First-principles data

With r2SCAN+rVV10 with HSE06 band edges, we obtain for V_O in WO8P2 (space group #12) (lattice site 8j, frac. coords. 0.11 0.26 0.11, grown under conditions where the defect forms most readily) (remark: further charges may be stable) a formation energy at the VBM for charge state +2 of -4.24 eV and a formation energy at the VBM for charge state +1 of -2.00 eV.